Crystal & Space group & System & Method & Remark & Result & expt. \\
\hline
orthorhombic Hf2BeSi & Amm2 & - & r2SCAN & - & net spin moment 0.00 μ_B/atom & - \\
trigonal Ti3CoOsCu & P3m1 & - & r2SCAN & - & volumetric mass density 8.93 g/cm3; decomposition energy (negative if stable) 42 meV per atom; atomization energy per atom 5.54 eV/atom; electronic density of states at the Fermi level N(EF) 0.71 per eV per atom & - \\
aluminum arsenide (AlAs) & - & +1% [001] uniaxial strain & PBE+D3(BJ) & - & hole eff. mass (directional harmonic avg.) 0.237 m0; elastic strain energy 0.535 meV per atom; uniaxial stress (tension positive) 0.759 GPa & - \\
Zn2ScInS4 & R-3m & - & r2SCAN+rVV10 & - & volumetric mass density 4.10 g/cm3; atomization energy per atom 4.01 eV/atom & - \\
ZrSSe & - & atomically thin sheet, two monolayers in the same orientation, selenium above zirconium & PET-MAD-S 1.6+D3(BJ) (machine-learned potential) & - & interlayer binding energy Eb of the two sheets 0.328 J/m2 & - \\
tetragonal ordered Ge0.1Si0.9 & I-4 & - & PET-OMat-S (machine-learned potential) & - & Hill shear modulus 59.11 GPa; polycrystalline Young's modulus (Hill) 143.8 GPa; elastic constant C11 153.7 GPa; elastic constant C12 44.83 GPa; elastic constant C13 54.65 GPa; elastic constant C33 144.4 GPa & - \\
tetragonal Ti2RuAl & P4/mmm & - & PET-OMAD-S (machine-learned potential) & without LO-TO splitting & highest optical phonon frequency at Γ 328 cm⁻¹ & - \\
cadmium telluride (CdTe) & - & - & r2SCAN & - & effective mass of electrons 0.09 m0 & electron mass = 0.11 m_e (density-of-states) \\
molybdenum (Mo) & - & at p = 7.5 GPa & PBE & - & bulk modulus 292 GPa & Mo (bcc, Im-3m) at ambient pressure: bulk modulus = 262 GPa (298 K, from elastic constants) \\
tetragonal LiAlSiS4 & I-4 & - & r2SCAN+rVV10 & - & cell volume per atom 20.4 Å³ per atom & - \\
hexagonal HfZr5N6 & P-6m2 & - & PBEsol & - & average DOS within approximately ±0.4 eV of the Fermi level 0.261 states/eV per atom & - \\
cubic Laves phase Au2Bi & - & at p = 2 GPa & PBEsol & without LO-TO splitting & highest optical phonon frequency at Γ 196 cm⁻¹ & - \\
orthorhombic NiCu3Al4 & Pmmm & - & PET-OMat-S (machine-learned potential) & - & frequency of the lowest Γ-point optical mode (negative values denote imaginary frequencies) 20.89 cm⁻¹ & - \\
hexagonal Li2CoN & P6/mmm & - & r2SCAN & - & E_f -0.34 eV/atom & - \\
trigonal InAl2PAs2 & P3m1 & -1.5% [1-100] uniaxial strain & HSE06@PBE & - & computed Eg (direct) 1.630 eV & - \\
orthorhombic HfNiBi & Pmma & - & r2SCAN & - & volumetric mass density 11.01 g/cm3; atomization energy per atom 4.83 eV/atom; electronic density of states at the Fermi level N(EF) 0.501 per eV per atom & - \\
cubic CsFeSiO4 & F-43m & - & r2SCAN & - & cell volume per atom 18.6 Å³ per atom & - \\
tetragonal Sc2AlN3 & I4/mmm & - & HSE06 & - & computed band-gap energy 1.28 eV & - \\
monoclinic Cs2SrCaBr6 & C2/m & - & optB86b-vdW & - & net spin moment 0.00 μ_B/atom & - \\
otavite (cadmium carbonate) & - & - & a calculation of effective masses (r2SCAN on HSE06's structure, without spin-orbit coupling) & - & energy separation between the VBM and the opposite-spin valence band edge 0.00 eV & - \\
tetragonal B2AsSb & P-4m2 & ε_biax = -1.5% in the (001) plane & PBEsol & - & frequency of the lowest Γ-point optical mode (negative values denote imaginary frequencies) 152.5 cm⁻¹; direction-averaged lattice contribution to the thermal conductivity at 300 K 310.3 W m-1 K-1; in-plane (⊥ c) lattice thermal conductivity at 300 K 357.9 W m-1 K-1; κL,c(300 K) 215.0 W m-1 K-1; average κL at 300 K (isotopically pure) 398.5 W m-1 K-1 & - \\
monoclinic Tl3BiO3 & Cm & - & r2SCAN+rVV10 & - & volumetric mass density 8.99 g/cm3; decomposition energy (negative if stable) 82 meV per atom; atomization energy per atom 3.44 eV/atom & - \\
ScMgGa & F-43m & - & HSE06 & - & computed minimum direct band gap 0.55 eV & - \\
cuprous chloride (CuCl) & - & (110) thin film, thickness ≈ 9 Å & MS2 & - & VBM depth below vacuum 5.22 eV & - \\